First-principles data

Within PBE, Ge3Sn [R3m] is found to have a conventional cell volume (hexagonal axes, 12 atoms) of 323.4 Å³.